Simulation summary

formula; space group; method; remark; result
Dy3S2Cl5; Pnma; r²SCAN shifted to the HSE06 gap; 4f levels left out; "direct absorption edge (α = 1 μm⁻¹) 4.40 eV; calculated absorption onset energy minus bandgap 0.09 eV; direct absorption edge (α = 10 μm⁻¹) 4.49 eV; optical absorption coefficient for vertical transitions at a wavelength of 589 nm 0.00 per μm; limiting efficiency of a 0.5-micrometre-thick solar cell based on the direct absorption spectrum 0.0 %"
TaAlCaO5; P2_1/c; r²SCAN shifted to the HSE06 gap; -; "direct absorption edge (α = 1 μm⁻¹) 5.87 eV; calculated absorption onset energy minus bandgap 0.29 eV; direct absorption edge (α = 10 μm⁻¹) 6.18 eV; optical absorption coefficient for vertical transitions at a wavelength of 589 nm 0.00 per μm; limiting efficiency of a 0.5-micrometre-thick solar cell based on the direct absorption spectrum 0.0 %"
NpLiCsCl6; P-31c; r²SCAN+rVV10 shifted to the HSE06 gap; -; "direct absorption edge (α = 1 μm⁻¹) 3.76 eV; calculated absorption onset energy minus bandgap 0.01 eV; direct absorption edge (α = 10 μm⁻¹) 4.97 eV; optical absorption coefficient for vertical transitions at a wavelength of 589 nm 0.00 per μm; limiting efficiency of a 0.5-micrometre-thick solar cell based on the direct absorption spectrum 0.3 %"
C8H8CuN10O4; P21/c; r²SCAN+rVV10 shifted to the HSE06 gap; -; "direct absorption edge (α = 1 μm⁻¹) 4.53 eV; calculated absorption onset energy minus bandgap 1.03 eV; direct absorption edge (α = 10 μm⁻¹) 4.60 eV; optical absorption coefficient for vertical transitions at a wavelength of 589 nm 0.00 per μm; limiting efficiency of a 0.5-micrometre-thick solar cell based on the direct absorption spectrum 0.2 %"
K2AtBr; R-3m; r²SCAN shifted to the HSE06 gap + SOC; -; "direct absorption edge (α = 1 μm⁻¹) 3.37 eV; calculated absorption onset energy minus bandgap 0.15 eV; direct absorption edge (α = 10 μm⁻¹) 4.99 eV; optical absorption coefficient for vertical transitions at a wavelength of 589 nm 0.00 per μm; limiting efficiency of a 0.5-micrometre-thick solar cell based on the direct absorption spectrum 1.8 %"
RbBrF6; R-3m; r²SCAN shifted to the HSE06 gap; -; "direct absorption edge (α = 1 μm⁻¹) 5.20 eV; calculated absorption onset energy minus bandgap 0.04 eV; direct absorption edge (α = 10 μm⁻¹) 5.20 eV; optical absorption coefficient for vertical transitions at a wavelength of 589 nm 0.00 per μm; limiting efficiency of a 0.5-micrometre-thick solar cell based on the direct absorption spectrum 0.0 %"
sodium dihydrogen phosphate (NaH2PO4); P2_1/c; r²SCAN shifted to the HSE06 gap; -; "direct absorption edge (α = 1 μm⁻¹) 8.18 eV; calculated absorption onset energy minus bandgap 0.91 eV; direct absorption edge (α = 10 μm⁻¹) 9.04 eV; optical absorption coefficient for vertical transitions at a wavelength of 589 nm 0.00 per μm; limiting efficiency of a 0.5-micrometre-thick solar cell based on the direct absorption spectrum 0.0 %"
NpO5I; Pna2_1; r²SCAN shifted to the HSE06 gap; -; "direct absorption edge (α = 1 μm⁻¹) 3.97 eV; calculated absorption onset energy minus bandgap 0.02 eV; optical absorption coefficient for vertical transitions at a wavelength of 589 nm 0.00 per μm; limiting efficiency of a 0.5-micrometre-thick solar cell based on the direct absorption spectrum 0.0 %"
Rb2PaI5Cl; I4mm; r²SCAN+rVV10 shifted to the HSE06 gap; -; "direct absorption edge (α = 1 μm⁻¹) 4.21 eV; calculated absorption onset energy minus bandgap 0.97 eV; direct absorption edge (α = 10 μm⁻¹) 5.19 eV; optical absorption coefficient for vertical transitions at a wavelength of 589 nm 0.00 per μm; limiting efficiency of a 0.5-micrometre-thick solar cell based on the direct absorption spectrum 0.1 %"
C6H4ClIO; P21/c; r²SCAN+rVV10 shifted to the HSE06 gap; -; "direct absorption edge (α = 1 μm⁻¹) 4.31 eV; calculated absorption onset energy minus bandgap 0.03 eV; direct absorption edge (α = 10 μm⁻¹) 4.48 eV; optical absorption coefficient for vertical transitions at a wavelength of 589 nm 0.00 per μm; limiting efficiency of a 0.5-micrometre-thick solar cell based on the direct absorption spectrum 0.0 %"
NaSeH; R3m; r²SCAN shifted to the HSE06 gap; -; "direct absorption edge (α = 1 μm⁻¹) 3.57 eV; calculated absorption onset energy minus bandgap 0.02 eV; direct absorption edge (α = 10 μm⁻¹) 4.49 eV; optical absorption coefficient for vertical transitions at a wavelength of 589 nm 0.00 per μm; limiting efficiency of a 0.5-micrometre-thick solar cell based on the direct absorption spectrum 1.0 %"
SnScKBr6; P-31c; r²SCAN+rVV10 shifted to the HSE06 gap; -; "direct absorption edge (α = 1 μm⁻¹) 3.68 eV; calculated absorption onset energy minus bandgap 0.00 eV; direct absorption edge (α = 10 μm⁻¹) 3.68 eV; optical absorption coefficient for vertical transitions at a wavelength of 589 nm 0.00 per μm; limiting efficiency of a 0.5-micrometre-thick solar cell based on the direct absorption spectrum 0.6 %"
TlCaAsCl6; P312; r²SCAN+rVV10 shifted to the HSE06 gap; -; "direct absorption edge (α = 1 μm⁻¹) 4.05 eV; calculated absorption onset energy minus bandgap 0.36 eV; direct absorption edge (α = 10 μm⁻¹) 4.14 eV; optical absorption coefficient for vertical transitions at a wavelength of 589 nm 0.00 per μm; limiting efficiency of a 0.5-micrometre-thick solar cell based on the direct absorption spectrum 0.0 %"
V2Cu3Bi4O14; P-1; r²SCAN shifted to the HSE06 gap; -; "direct absorption edge (α = 1 μm⁻¹) 3.63 eV; calculated absorption onset energy minus bandgap 0.08 eV; direct absorption edge (α = 10 μm⁻¹) 3.91 eV; optical absorption coefficient for vertical transitions at a wavelength of 589 nm 0.00 per μm; limiting efficiency of a 0.5-micrometre-thick solar cell based on the direct absorption spectrum 0.6 %"
BaNaBO3; C2/m; r²SCAN shifted to the HSE06 gap; -; "direct absorption edge (α = 1 μm⁻¹) 6.23 eV; calculated absorption onset energy minus bandgap 0.70 eV; direct absorption edge (α = 10 μm⁻¹) 7.40 eV; optical absorption coefficient for vertical transitions at a wavelength of 589 nm 0.00 per μm; limiting efficiency of a 0.5-micrometre-thick solar cell based on the direct absorption spectrum 0.0 %"
AmFeTeO6; P-31c; r²SCAN+U shifted to the HSE06 gap; -; "direct absorption edge (α = 1 μm⁻¹) 2.84 eV; calculated absorption onset energy minus bandgap 0.10 eV; direct absorption edge (α = 10 μm⁻¹) 3.61 eV; optical absorption coefficient for vertical transitions at a wavelength of 589 nm 0.00 per μm; limiting efficiency of a 0.5-micrometre-thick solar cell based on the direct absorption spectrum 6.2 %"
RaHfTeO6; P-31c; r²SCAN shifted to the HSE06 gap; -; "direct absorption edge (α = 1 μm⁻¹) 5.03 eV; calculated absorption onset energy minus bandgap 0.60 eV; direct absorption edge (α = 10 μm⁻¹) 5.68 eV; optical absorption coefficient for vertical transitions at a wavelength of 589 nm 0.00 per μm; limiting efficiency of a 0.5-micrometre-thick solar cell based on the direct absorption spectrum 0.0 %"
HfZnMgO4; Imma; r²SCAN shifted to the HSE06 gap; -; "direct absorption edge (α = 1 μm⁻¹) 5.11 eV; calculated absorption onset energy minus bandgap 0.04 eV; direct absorption edge (α = 10 μm⁻¹) 6.18 eV; optical absorption coefficient for vertical transitions at a wavelength of 589 nm 0.00 per μm; limiting efficiency of a 0.5-micrometre-thick solar cell based on the direct absorption spectrum 0.0 %"
HgBF4Cl; C2/m; r²SCAN+rVV10 shifted to the HSE06 gap; -; "direct absorption edge (α = 1 μm⁻¹) 4.38 eV; calculated absorption onset energy minus bandgap 0.42 eV; direct absorption edge (α = 10 μm⁻¹) 4.93 eV; optical absorption coefficient for vertical transitions at a wavelength of 589 nm 0.00 per μm; limiting efficiency of a 0.5-micrometre-thick solar cell based on the direct absorption spectrum 0.0 %"
TmRbS2; R-3m; r²SCAN+rVV10 shifted to the HSE06 gap; 4f levels left out; "direct absorption edge (α = 1 μm⁻¹) 4.07 eV; calculated absorption onset energy minus bandgap 0.83 eV; direct absorption edge (α = 10 μm⁻¹) 4.10 eV; optical absorption coefficient for vertical transitions at a wavelength of 589 nm 0.00 per μm; limiting efficiency of a 0.5-micrometre-thick solar cell based on the direct absorption spectrum 0.0 %"
LiNbO3-type zinc metagermanate; R3c; r²SCAN shifted to the HSE06 gap; -; "direct absorption edge (α = 1 μm⁻¹) 4.32 eV; calculated absorption onset energy minus bandgap 0.64 eV; direct absorption edge (α = 10 μm⁻¹) 5.03 eV; optical absorption coefficient for vertical transitions at a wavelength of 589 nm 0.00 per μm; limiting efficiency of a 0.5-micrometre-thick solar cell based on the direct absorption spectrum 0.1 %"
RbCrUO9N; P2_1/c; r²SCAN shifted to the HSE06 gap; -; "direct absorption edge (α = 1 μm⁻¹) 4.00 eV; calculated absorption onset energy minus bandgap 0.06 eV; direct absorption edge (α = 10 μm⁻¹) 4.10 eV; optical absorption coefficient for vertical transitions at a wavelength of 589 nm 0.00 per μm; limiting efficiency of a 0.5-micrometre-thick solar cell based on the direct absorption spectrum 0.0 %"
artroeite (PbAlO2H2F3); -; r²SCAN shifted to the HSE06 gap + SOC; -; "direct absorption edge (α = 1 μm⁻¹) 5.67 eV; calculated absorption onset energy minus bandgap 0.21 eV; direct absorption edge (α = 10 μm⁻¹) 5.93 eV; optical absorption coefficient for vertical transitions at a wavelength of 589 nm 0.00 per μm; limiting efficiency of a 0.5-micrometre-thick solar cell based on the direct absorption spectrum 0.0 %"
CaSb2O4; C2/m; r²SCAN+rVV10 shifted to the HSE06 gap; -; "direct absorption edge (α = 1 μm⁻¹) 4.02 eV; calculated absorption onset energy minus bandgap 0.35 eV; direct absorption edge (α = 10 μm⁻¹) 4.27 eV; optical absorption coefficient for vertical transitions at a wavelength of 589 nm 0.00 per μm; limiting efficiency of a 0.5-micrometre-thick solar cell based on the direct absorption spectrum 0.0 %"